Computed values

formula; symmetry; system; expt.; theory; Sommerfeld constant [mJ/(mol K²)]
Y2Ni2Te; P-6m2; +1% biaxial strain in the (0001) plane; -; PBEsol+DMFT; 11.825
Ni2Pd; P2/m; -; -; PBEsol+DMFT; 74.55
AlCoTi2 (11-20) surface; R3m, No. 160; 4.3 Å film; -; PBEsol+DMFT; 22.740
GePdTi; P-62m, No. 189; -; -; PBEsol+DMFT; 2.715
Pd2Se3; R-3c; (0001) surface, 8.2 Å film; -; PBEsol+DMFT; 18.310
Al2FeV; I-4m2, No. 119; -; -; PBEsol+DMFT; 20.244
1T-niobium(IV) sulfide (NbS2); -; -; NbS2 (phase not stated): Sommerfeld coefficient = 10.71 mJ/(mol K²); PBEsol+DMFT; 5.355
LaNiSb; P63/mmc, No. 194; +2.4% biaxial strain in the (10-10) plane; -; PBEsol+DMFT; 4.089